When MgCrSi4O10 (P4/ncc) is calculated with HISS, the calculated band gap is 5.53 eV.
When U2PtSi3 (uranium platinum silicide) (Pmm2) is calculated with hybrid DFT (HSE06), the calculated band gap is 0.00 eV.